{"compound": "orthorhombic Bi2TeO6(010) covered by orthorhombic BaI2(100), fit 2", "method": "r2SCAN+rVV10 with HSE06 band edges", "VBO (BaI2 − Bi2TeO6) [eV]": 1.76, "CBO (BaI2 − Bi2TeO6) [eV]": 2.69}
{"compound": "Sr2Pt3AuGa4", "space_group": "P-4m2", "method": "DFT-PBEsol", "average volume per atom [Å3/atom]": 20}
{"compound": "Cs2CoSe2", "space_group": "Ibam", "method": "r2SCAN+rVV10", "effective mass of electrons [m0]": 5.00}
{"compound": "alpha-quartz SiO2", "system": "Na_{i}–Hf_{Si} complex", "method": "hybrid DFT (HSE06)", "remark": "the host may rearrange around Hf_Si–Na_i(-1)", "total spin moment for q = -1 [Bohr magnetons]": 0}